Calculated properties

According to r2SCAN, Ag2S3 (#43) has a cell volume V (Z = 8) of 944.8 Å³. According to HISS, VMnAl2 (#216) has a cell volume V of 196.6 Å³ and a number of atoms in the cell of 16. At the PBEsol level, CrTiN2 (#8) shows a cell volume V of 70.82 Å³ and a number of formula units Z of 2. At the revTPSS level, Hf3Mn2Co (#123) shows a cell volume V (6 atoms) of 91.20 Å³ and a volume per atom of 15.20 Å³. According to vdW-DF3-opt1, Zr4GaC2S (P-6m2) has a cell volume V (Z = 1) of 127.6 Å³. At the r2SCAN+rVV10 level, Tl3Ba2UTe6 (C2/m) shows a cell volume V of 932.2 Å³ and a number of formula units Z of 2. According to WC, LaIr3Zn2 (#191) has a cell volume V of 103.1 Å³ and a number of atoms in the cell of 6. At the HSE06 level, Ta5Mo3 (#25) shows a cell volume V (8 atoms) of 135.7 Å³. At the LDA level, fcc copper shows a cell volume V of 43.87 Å³ and a number of atoms in the cell of 4. According to r2SCAN+rVV10, KC3O4N3 (#12) has a cell volume V (44 atoms) of 523.2 Å³. At the revTPSS level, β-GeS2 (P21/c) (remark: it relaxed far from the starting structure) shows a cell volume V (Z = 16) of 1659 Å³. At the PBEsol level, TaNbC2 (#187) shows a cell volume V of 51.73 Å³, a number of atoms in the cell of 4 and a volume per atom of 12.93 Å³. According to BLYP, LaRh (#63) has a cell volume V of 204.0 Å³ and a number of formula units Z of 4. At the vdW-DF3-opt1 level, KCdP (#194) shows a cell volume V of 160.8 Å³ and a number of formula units Z of 2. According to rVV10, B2NAs (#164) has a cell volume V (Z = 2) of 95.42 Å³ and a volume per atom of 11.93 Å³. At the r2SCAN level, Re7Os (#187) shows a cell volume V of 116.9 Å³ and a number of atoms in the cell of 8.